Ta3Nb2 [I4/mmm] by r²SCAN, for the best-conducting or the mean polarisation (remark: above a zero of ε1 at 2.08 eV that is too damped to count) => lowest plasmon resonance energy (max-conductivity or avg. polarization) 13.79 eV
Y2Co2Zn intermetallic [Immm, orthorhombic] by r²SCAN, for the best-conducting or the mean polarisation => lowest plasmon resonance energy (max-conductivity or avg. polarization) 13.09 eV
ScHfN2 [I41/amd] by r²SCAN, for the best-conducting or the mean polarisation => lowest plasmon resonance energy (max-conductivity or avg. polarization) 2.52 eV
Sc6RhTe2 [P-62m] by r²SCAN, for the best-conducting or the mean polarisation (remark: above a zero of ε1 at 0.94 eV that is too damped to count) => lowest plasmon resonance energy (max-conductivity or avg. polarization) 15.18 eV
scandium hafnium sulfide (Sc2HfS4) [C2/m, monoclinic] by r²SCAN, for the best-conducting or the mean polarisation (remark: above a zero of ε1 at 1.94 eV that is too damped to count) => lowest plasmon resonance energy (max-conductivity or avg. polarization) 20.08 eV
LiZrSe2 [Fd-3m] by r²SCAN, for the best-conducting or the mean polarisation => lowest plasmon resonance energy (max-conductivity or avg. polarization) 1.53 eV
La4Te3S [R-3m, rhombohedral] by r²SCAN, for the best-conducting or the mean polarisation (remark: above a zero of ε1 at 1.92 eV that is too damped to count) => lowest plasmon resonance energy (max-conductivity or avg. polarization) 10.58 eV
silver bismuth copper selenide (Ag2BiCuSe4) [I-4, tetragonal] by r²SCAN, for the best-conducting or the mean polarisation (remark: above a zero of ε1 at 1.28 eV that is too damped to count) => lowest plasmon resonance energy (max-conductivity or avg. polarization) 14.78 eV
Nd2IrAg intermetallic [P21/m, monoclinic], wavelength: 350, thickness: 10 by PBEsol, for the best-conducting or the mean polarisation (remark: above a zero of ε1 at 1.57 eV that is too damped to count) => lowest plasmon resonance energy (max-conductivity or avg. polarization) 12.00 eV
DyCuSn [P63mc], wavelength: 231, thickness: 10 by r²SCAN, for the best-conducting or the mean polarisation (remark: above a zero of ε1 at 0.45 eV that is too damped to count) => lowest plasmon resonance energy (max-conductivity or avg. polarization) 13.99 eV
calcium praseodymium telluride (CaPr3Te4) [Pm-3m, cubic] by r²SCAN+rVV10, for the best-conducting or the mean polarisation => lowest plasmon resonance energy (max-conductivity or avg. polarization) 1.90 eV
NiAs-type scandium monotelluride [P63/mmc, hexagonal] by r²SCAN+rVV10, for the best-conducting or the mean polarisation (remark: above a zero of ε1 at 2.02 eV that is too damped to count) => lowest plasmon resonance energy (max-conductivity or avg. polarization) 7.66 eV